| formula | space group | case | theory | remark | result |
|---|---|---|---|---|---|
| Cr2Ba2TlF11 | I4/mmm | - | r²SCAN+U shifted to the HSE06 gap | - | long-wavelength refractive index 1.55; high-frequency dielectric constant 2.41; real part of the complex refractive index at 589 nm 1.57; Δn (long-wavelength limit) 0.006; refractive-index anisotropy at 589 nm 0.006; Abbe number Vd 64 |
| CaTeO3 (calcium tellurite) | Pnma | - | r²SCAN shifted to the HSE06 gap | - | long-wavelength refractive index 1.96; high-frequency dielectric constant 3.85; real part of the complex refractive index at 589 nm 2.01; Δn (long-wavelength limit) 0.132; refractive-index anisotropy at 589 nm 0.146; Abbe number Vd 29 |
| Y6Si2TeSe3 | C2/m | - | r²SCAN+rVV10 | - | DOS(EF) 0.29 per eV per atom |
| TmSrRbBr6 | P-31c | - | r²SCAN+rVV10 | - | DOS effective mass md* of the conduction band 7.3 m0; effective conduction band density of states (300 K) 5e+20 per cm³; CB1–CB2 separation 0.00 eV; mh 5.4 m0; mh* (DOS) 11 m0; Nv at 300 K 9.7e+20 per cm³ |
| VNbZrN3 | P6322 | - | DFT-LDA | - | V/N 10.3 A^3/atom |
| MnTlBr2Cl | P4/mmm | - | HSE | - | size of the largest magnetic moment inside any manganese atomic sphere 4.40 μB |
| La2Rh4ZnSn3 | P-4m2 | - | r²SCAN | - | stiffness matrix element C11 138 GPa; stiffness matrix element C12 100 GPa; stiffness matrix element C13 111 GPa; stiffness matrix element C33 144 GPa; stiffness matrix element C44 23.5 GPa; stiffness matrix element C66 27.2 GPa |
| CaTi2O4-type magnesium aluminum oxide | - | interstitial magnesium | HSE | further charges may be stable | double donor level (+/2+) above Ev 5.93 eV; double donor level (+/2+) below Ec 1.19 eV |
| AgZnPO4 | P21 | Zn on Ag's site, site 2a at 0.04 0 -0.0, in equilibrium with the phases into which the crystal would decompose | r²SCAN with HSE06 band edges | further charges may be stable | defect formation energy at mid-gap 0.95 eV |
| TiSb2 (titanium diantimonide) | I4/mcm | - | r²SCAN | - | root-mean-square displacement of Ti along one axis at 298 K 0.069 Å; root-mean-square displacement of Sb along one axis at 298 K 0.079 Å |
| Nb3TaCu4O12 | C2 | - | MACE-MPA-0 (machine-learned potential) | - | G_Hill 24.11 GPa; Hill-averaged Young's modulus 63.72 GPa; maximum zone-centre vibrational frequency of the computational cell 866.0 cm⁻¹; mixing enthalpy with respect to C2/m CuNbO3 and C2/m CuTaO3 -1.243 meV/atom; Poisson's ratio from the Hill-averaged bulk and shear moduli 0.321; isotropic aggregate VP 4.218 km s⁻¹ |
| AlAu4Sr | Cmcm | - | r²SCAN | - | unscreened free-electron (Drude) plasma energy 5.00 eV; minimum unscreened ħω_p over polarizations 4.00 eV; plasmonic quality factor −ε1/ε2 at 633 nm 1.2; solar absorptance αs (opaque) 24 %; VLT (10 nm film) 29 %; width of the hyperbolic region 0.00 eV |
| GaPt5P | P4/mmm | on the lattice of Pt5SnP | GGA-PBEsol | - | DOS within ~0.2 eV of EF 0.189 states/eV per atom |
| Lu5Sn3O | P63/mcm | - | r²SCAN | - | N(EF) with SOC 0.31 per eV per atom |
| Al4AgSr2Si3 | P-4m2 | - | r²SCAN | - | ⟨q_Bader⟩(Sr) 1.36 e; ⟨q_Bader⟩(Ag) -1.50 e; ⟨q_Bader⟩(Al) 1.36 e; ⟨q_Bader⟩(Si) -2.21 e |
| pyrochlore bismuth platinate | - | - | r²SCAN | has imaginary modes | softest phonon mode frequency (negative if unstable) -16 cm⁻¹; highest lattice vibrational frequency 656 cm⁻¹ |
| Ta4Ba3O12(0 0 1) surface | P4/mmm | - | r²SCAN | - | surface energy γ 1.14 J/m2 |
| Al4GaCu7 | P-1 | - | r²SCAN | - | ⟨q_Bader⟩(Cu) -0.72 e; ⟨q_Bader⟩(Ga) -0.13 e; ⟨q_Bader⟩(Al) 1.29 e |
| Sm3FeGaS7 | P63 | - | r²SCAN | - | maximum atomic-sphere spin moment excluding 4f moments 3.34 μB; average spin splitting in the highest 1 eV of occupied states 0.017 eV; mean spin-splitting energy over the first 1 eV of the unoccupied bands 0.008 eV; energy difference E_non-AM − EAM between the most stable non-altermagnetic and altermagnetic orders 0.0 meV per magnetic atom |
| Pt2IrLa4 | C2/m | - | r²SCAN | - | stiffness matrix element C46 -3.7 GPa |
| Zn4Ca3P2 | P-62m | - | r²SCAN | - | ρλ along the worst axis 89.3 ×10⁻¹⁶ Ω m² |
| Ag2Ba5Li3Te5F5 | P2/c | - | HSE | - | calculated min. direct gap 3.21 eV; calculated Eg^SOC 2.98 eV; volumetric mass density 5.52 g/cm³; energy relative to competing phases 28 meV/atom |
| GaSr2SbO6 | Fm-3m | - | r²SCAN | - | maximum oxygen nuclear quadrupole resonance (NQR) frequency 1.96 MHz |
| Ti5O2(3 0 1) surface | C2/c | Ti5O2-terminated, with Ti5O2 beneath | r²SCAN | - | surface energy γ 2.24 J/m2 |
| ThN (100) [Fm-3m] on top of Al2O3 (100) [C2/m] | - | - | r²SCAN+rVV10 | - | closest atomic contact across the interface 1.96 Å; interface dipole 0.11 eV |
| MoW2S6 | P3m1 | - | r²SCAN+rVV10 | - | energy above the convex hull 8 meV/atom; cohesive energy of the solid 5.52 eV per atom; volumetric mass density 6.49 g/cm³; formation enthalpy with spin-orbit coupling -0.916 eV per atom |
| MnZrP2S | I4/mmm | - | r²SCAN+rVV10 | - | V/N 17.2 A^3/atom |
| Al0.5La0.5O0.91N0.39/GaN | - | - | dielectric-dependent PBE0 | a learned potential made the glass | calculated Eg (insulator) 4.230 eV |
| CoCaC2O6 | R-3 | - | PBEsol+DMFT | - | largest persistent d-electron local moment in the paramagnet 2.878 μB; largest instantaneous d-shell magnetic moment 2.899 μB |
| niobium iron antimonide half-Heusler(1 0 0) surface | - | terminated by a half-occupied layer of Fe, with NbSb beneath, from the bulk band edges | r²SCAN | - | surface EA 3.32 eV |
| In2(BF4)F | Cm | - | r²SCAN+rVV10 and r²SCAN | - | band center of the strongest IR absorption 1085 cm⁻¹; highest infrared intensity among the vibrational modes 912 km/mol; combined IR intensity of all vibrational modes 3529 km/mol; frequency of the highest polar LO mode 1150 cm⁻¹ |
| bilayer VBr2 | - | - | r²SCAN+rVV10 | this method failed a lab check: normal stiffness | normal stiffness Kn 42.2 GPa/nm |